Computed values

* tetragonal BePb₃S₄ [I-42m, tetragonal]: PET-OMAD-S (machine-learned potential) volume of the unit cell (Z = 2) 448.4 Å³
* B2 RuAl [Pm-3m, cubic]: r²SCAN unit cell volume (Z = 1) 26.52 Å³